Computed values

Q: What does r2SCAN+rVV10 give for the point defect Pd_Pt in Hf2V3Pt [R-3m] (1/4 substitution)?
A: The substitution energy is 1.5 eV.

Task: estimate the r2SCAN+SOC result for Zn substituting for Si (site 4 of 4) in NbW3Si8 [P4/mmm] (1 in 32).
Answer: substitution energy 1.2 eV

Q: What does PBEsol give for the point defect P_N in ZrWN [P4/nmm] (1/8 substitution)?
A: The substitution energy is 1.9 eV.

Q: What does HSE06 give for the point defect Nb_Ta in TaWMoCo9 [R3m] (1/4 substitution)?
A: The substitution energy is 0.3 eV.

Task: estimate the SevenNet-l3i5 (machine-learned potential) result for Cd substituting for In (next to 4 P) in In2Ga2P3As [Cm] (1 in 8).
Answer: substitution energy 0.5 eV

Q: What does HSE06 give for the point defect Cd_Al (12-fold site) in G-phase Ti6Ni7Al16 (1/16 substitution)?
A: The substitution energy is 1.9 eV.

Task: estimate the vdW-DF result for the point defect As_Te in MgTe [R-3m] (1/14 substitution) (remark: doubtful: it includes the strain energy of another functional's geometry).
Answer: substitution energy 1.7 eV

Task: estimate the SCAN+rVV10 result for the point defect Pt_Ag in Ni3AgCu2Sn2 [P-4m2] (1/4 substitution) (remark: doubtful: it includes the strain energy of another functional's geometry).
Answer: substitution energy -1.3 eV

Task: estimate the PET-OMat-S (machine-learned potential) result for Sb substituting for Ga in Ti2GaN [P63/mmc] (1 in 8).
Answer: substitution energy 0.4 eV

Task: estimate the r2SCAN+rVV10 result for the point defect Cd_Al in MgAg6Al [P4/mmm] (1/4 substitution).
Answer: substitution energy -0.1 eV

Task: estimate the HSE06 result for Tl substituting for Al in UNi4Al [F-43m] (1 in 4).
Answer: substitution energy 1.4 eV

Task: estimate the r2SCAN+rVV10 result for the point defect Pd_Co (next to 8 Si) in VCo3Si5 [I-4m2] (1/12 substitution).
Answer: substitution energy 0.2 eV

Q: What does PBEsol give for the point defect Pb_Al in double perovskite Sr2AlNbO6 (1/4 substitution)?
A: The substitution energy is 8.5 eV.

Task: estimate the rev-vdW-DF2 result for the point defect Hf_Y in YRh2GaSi [P4/nmm] (1/8 substitution) (remark: doubtful: it includes the strain energy of another functional's geometry).
Answer: substitution energy 0.8 eV